Computed values

crystal & space group & system & functional & remark & surface energy σ [J m⁻²] & measured \\
\hline
Laves phase U2Fe3Ge(10-10) surface & P6_3/mmc & terminated by a half layer of Ge over 2 Fe & r2SCAN & - & 1.83 & - \\
Ba2AuP(130) surface & Cmcm & - & r2SCAN+rVV10 & - & 0.61 & - \\
θ-aluminum(III) oxide(100) surface & C2/m & 22.9 Å thick film & rigid-ion Morse (force field) & - & 1.73 & Al2O3 (phase not stated): mean surface energy 0.905 J/m² (face) \\
CsZnInAs2 & C2/m & (100) surface & r2SCAN+rVV10 & may be polar & 0.78 & - \\
CuMnHfSe4(011) surface & Imma & terminated by a half layer of Mn over Cu & r2SCAN & - & 0.39 & - \\
Mn2ZnC(11-20) surface & R3m & 4.2 Å thick film & HSE06 & doubtful: it includes the strain energy of another functional's geometry & 1.76 & - \\
AgZnGaTe3(105) surface & I-42d & - & r2SCAN+rVV10 & perhaps lowered by a distortion & 0.44 & - \\
SrRhBi2 & Cmcm & (001) surface & r2SCAN+rVV10 & - & 0.65 & - \\
BaPd2SnSb(100) surface & P4/nmm & 7.0 Å thick film & r2SCAN & - & 0.78 & - \\
Cs2HgClBr3 & Immm & (100) surface, 8.2 Å film & PET-OMAD-S+D3(BJ) (machine-learned potential) & - & 0.28 & - \\
Co4Pt(231) surface & I4/m & - & r2SCAN & - & 2.21 & - \\
NbWMo4 & Cmm2 & (100) surface, 6.3 Å film & HISS & doubtful: it includes the strain energy of another functional's geometry & 3.86 & - \\
AgGeON(121) surface & Pmc2_1 & - & r2SCAN & may be polar & 1.32 & - \\
dirubidium pentasulfide(011) surface & P2_12_12_1 & terminated by Rb (out of Rb2S2) over a half layer of S, RbS2 (out of Rb2S2) and S & r2SCAN+rVV10 & - & 0.33 & - \\
Th2CI3 & C2/m & (40-3) surface & r2SCAN+D4 & - & 0.14 & - \\
TaIrSi(210) surface & Pnma & - & r2SCAN & - & 2.47 & - \\